Simulation summary

When Sr5In2Bi in I4/mcm is calculated with r2SCAN, the N(EF) with SOC is 0.46 per eV per atom.

We ran r2SCAN on EuThPd2 in P21/m and found that its N(EF) with SOC is 0.95 per eV per atom.

We ran r2SCAN on BaSrPtAg in Amm2 and found that its N(EF) with SOC is 0.46 per eV per atom.

We ran r2SCAN on Rh7Ir4Pt in P-1 and found that its N(EF) with SOC is 1.09 per eV per atom and its cohesion energy calculated with SO coupling is 5.66 eV/atom.